Calculated properties

MgTi2(PO4)3 (space group R-3c), (10-14) surface plane, O termination above TiO, from the bulk band edges by r2SCAN => surface ionisation energy 4.59 eV
Gd3YO6 (space group R-3), (14-50) surface plane, O (out of GdO) termination above O, Gd (out of GdO) and Gd4Y2O8, from the bulk band edges by r2SCAN => surface ionisation energy 5.41 eV
Cs2Ba2O3 (space group R-3m), (0001) surface by r2SCAN => surface ionisation energy 1.45 eV
Bi2O2S (space group Pnnm), (100) surface, ending in O over Bi and S, from the bulk band edges by HSE06 => surface ionisation energy 5.40 eV
NH4AlF4 (space group P4_2/mbc), (102) surface plane, a half-occupied layer of F termination above HF2, a half-occupied layer of F and 3 H, from the bulk band edges by r2SCAN+rVV10 => surface ionisation energy 9.32 eV
Gd2ZnO4 (space group C2/m), (100) surface, ending in O over O and Gd, from the bulk band edges by r2SCAN => surface ionisation energy 6.30 eV
TlSe-type TlInTe2 (space group I4/mcm), (101) surface plane, 8.1 Å film by PBEsol => surface ionisation energy 4.79 eV
AgCd2AlTe4 (space group I-42m), (110) surface plane, AgAlTe2 termination above Te, from the bulk band edges by HSE06 => surface ionisation energy 5.70 eV
C20H32CdN4O6S2 (space group P-1), (01-1) surface, ending in H (out of C2O2NH2) over H, 2 H (out of NH2), C2H (out of C3H3), CH2 (out of C3H3), N (out of NH2), 3 H, H, H, C2O2NH (out of C2O2NH2) and C2OH2, from the bulk band edges by HSE06 => surface ionisation energy 5.87 eV
chalcopyrite MgSiAs2, (110) surface plane by r2SCAN => surface ionisation energy 5.46 eV
ScGeTaO6 (space group P4_2nm), (100) surface plane, 4.6 Å film by PBEsol => surface ionisation energy 7.82 eV
Cu2ZnGeTeS3 (space group Cm), (20-1) surface plane, Ge termination above 2 S, from the bulk band edges by HSE06 => surface ionisation energy 5.60 eV
2H-SnS2, (0001) surface plane, S termination above Sn, from the bulk band edges by r2SCAN+rVV10 => surface ionisation energy 6.97 eV; vs observed: SnS2 (P-3m1): surface ionisation energy = 6.44 eV (single crystal, 300 K, slight surface contamination, possible band bending, XPS)
Sb2TeSe2 (space group R-3m), (0001) surface by r2SCAN+rVV10 => surface ionisation energy 5.42 eV
Ba2Ti3O8 (space group C2/m), (31-1) surface plane by r2SCAN => surface ionisation energy 5.99 eV
CaPb2Br6, two-dimensional crystal by HSE06 => ionisation energy 7.65 eV
ScPS4, two-dimensional crystal by LDA => ionisation energy 6.52 eV
ordered Hg0.5Cd0.5S (space group R3m), (01-18) surface plane, CdS (out of HgCdS2) termination above HgCdS2, from the bulk band edges by HSE06 => surface ionisation energy 6.56 eV
InNbO4 (space group C2/m), (001) surface plane, O termination above O and InO, from the bulk band edges by HSE06 => surface ionisation energy 7.62 eV
Li2Sc(HPO4)(PO4) (space group P2_1), (101) surface plane by r2SCAN => surface ionisation energy 7.28 eV
graţianite (Bi2MnS4), (31-2) surface plane, S termination above Bi, S and BiS2, from the bulk band edges by r2SCAN => surface ionisation energy 4.77 eV
chalcopyrite CdSiAs2 (space group I-42d), (001) surface, ending in half a plane of As over CdSi, from the bulk band edges by HSE06 => surface ionisation energy 5.52 eV
Ba2CaSi4B2O14 (space group I-42m), (101) surface plane by r2SCAN => surface ionisation energy 4.78 eV
PrTeCl (space group P4/nmm), (101) surface plane, Te termination above Cl, from the bulk band edges by HSE06 (remark: 4f levels left out) => surface ionisation energy 5.98 eV
Ta2O5 (space group C2/m), (110) surface plane by r2SCAN => surface ionisation energy 6.75 eV
CaS3O10 (space group P2_1/c), (010) surface plane, O (out of SO) termination above O, O, S (out of SO) and SO, from the bulk band edges by r2SCAN => surface ionisation energy 9.09 eV
Ga2SeS2 (space group I4_1md), (110) surface plane, Ga termination above a half-occupied layer of S and Se, from the bulk band edges by r2SCAN+rVV10 => surface ionisation energy 6.12 eV
LuYO4, (010) film, about 7 Å thick (on the ordered crystal's own axes), with La for the outermost Lu by PBEsol => ionisation energy 3.93 eV
HgZn4BeTe6 (space group C222), (301) surface plane by r2SCAN+rVV10 => surface ionisation energy 5.38 eV
Sr5Nb4O15 (space group P-3c1), (10-10) surface plane, O termination above Sr2NbO2, from the bulk band edges by HSE06 => surface ionisation energy 6.93 eV
Sb6O7(SO4)2 (space group Ccc2), (010) surface plane, O termination above Sb, from the bulk band edges by HSE06 => surface ionisation energy 7.28 eV
Y3CuSiS7 (space group P6_3), (10-10) surface plane, S termination above S and Y, from the bulk band edges by HSE06 => surface ionisation energy 6.32 eV